When Hf3 O8 Ti1 (P-4m2) is calculated with PBE, the unit cell volume is 130.8 Å³ and the number of formula units Z is 1.